HSE06 gives CsCaP3O9 in Pnma, #62 a calculated electronic band gap of 7.15 eV.
vdW-DF-cx predicts that MoPt3 intermetallic in Pm-3m, #221 (remark: doubtful: the run may have ended in a false, metastable or unconverged electronic or spin state) has a magnetic moment of 0.00 μB/atom.